Crystal	Symmetry	Case	Functional	Result
monoclinic SiAs	-	As-site C (C_As), 4i Wyckoff site with reduced coordinates (0.33, 0, 0.33)	r2SCAN+rVV10 with HSE06 band edges	zero-phonon line (ZPL) for electron capture at q = 0 1.14 eV; reorganisation energy λ for electron capture by a centre of charge 0 0.12 eV; average phonon energy for electron capture in charge state 0 48 meV; HR factor S, lower limit (e⁻ capture, charge state 0) 2.5; classical electron capture barrier for charge state 0 2.18 eV; emission peak energy for radiative electron capture in charge state 0 1.02 eV
Ba2Ta6O21Te2	C2/m, No. 12	-	DFT-HSE06	electronic dielectric constant 4.13; index of refraction 2.03; optical anisotropy Δn 0.114; sub-bandgap reflectance 0.116; electronic polarizability 55.5 Å³ per formula unit
Y4Ni3Ga16	P4/mmm	-	DFT-r2SCAN	DOS at the Fermi level 0.30 per eV per atom
orthorhombic Sb2Se3	Pnma	holes	PBEsol on HSE06 bands with spin–orbit coupling	μ_drift (∥ a, 300 K) 2.6 cm2/V·s; drift mobility along the b axis at room temperature 17 cm2/V·s; 300 K charge-carrier drift mobility parallel to the c-axis 25 cm2/V·s